Simulation summary

We ran DFT-LDA on Co2Rh2SrBaAs4 [C222, #21] and found that its volume of the unit cell is 376.3 Å³ and its number of formula units Z is 2.
We ran GGA-PBEsol on Zn6Se3Te2S [P1, #1] and found that its volume of the unit cell is 255.2 Å³ and its number of formula units Z is 1.
When LiMn4AsTe3 [P2221] is calculated with r²SCAN+rVV10, the volume of the conventional unit cell (Z = 2) is 463.3 Å³.
We ran PET-OMat-S (machine-learned potential) on tetragonal spinel V2ZnO4 (remark: doubtful) and found that its cell volume (Z = 4) is 314.9 Å³.